Simulation summary

When C₁₀H₁₄CoN₄O₈ (P-1, triclinic) is calculated with r²SCAN+rVV10, the hole mass mh at 11 degrees from [1−10] is 24 m_0.
We ran r²SCAN+U on F₁₄Fe₇O₂ (P-1, triclinic) and found that its hole band mass in a direction inclined at 7° to [100] is 37 m_0.
We ran r2SCAN on K3BiTa2O9 (P-3m1) and found that its hole effective mass in the ab plane is 2.0 m_0 and its c-axis hole effective mass is 2.0 m_0.
We ran r²SCAN+U on Cs₄FeO₅Rb₂Zn (Cm, monoclinic) and found that its [101] hole mass is 15 m_0.
We ran r²SCAN+rVV10 on GeSr₄Te₅ (I4, tetragonal) and found that its hole effective mass in the ab plane is 1.1 m_0 and its c-axis hole effective mass is 0.77 m_0.
We ran r²SCAN+rVV10 on GeI2 (R-3m) and found that its hole effective mass in the ab plane is 1.2 m_0 and its c-axis hole effective mass is 1.2 m_0.
We ran r2SCAN on GaK₂Li₃O₄ (P2₁/c, monoclinic) and found that its valence-band hole effective mass at an angle of 5° to c is 1.4 m_0, its valence-band hole effective mass at an angle of 5° to the reciprocal axis a* is 8.2 m_0 and its hole effective mass along b is 13 m_0.
When CuFrH₄ (C2/m, monoclinic) is calculated with r2SCAN, the hole effective mass along b is 1.6 m_0, the c-axis hole effective mass is 3.1 m_0 and the effective mass of holes normal to the (100) plane is 5.5 m_0.